First-principles data

Q: What does r2SCAN+rVV10 give for monoclinic CsMnP<sub>2</sub>S<sub>7</sub> (C2)?
A: The conventional cell volume (22 atoms) is 548.9 Å³.

Task: estimate the r2SCAN+rVV10 result for KUOF5 (I4mm).
Answer: conventional cell volume 405.8 Å³ and number of atoms in the cell 16

Q: What does r2SCAN+rVV10 give for cubic Pd<sub>3</sub>Se<sub>4</sub> (Fd-3m)?
A: The conventional cell volume is 1157 Å³ and the number of atoms in the cell is 56.

Task: estimate the GGA-PBE result for VCoB8 (P2/m).
Answer: conventional cell volume (10 atoms) 74.80 Å³ and volume per atom 7.480 Å³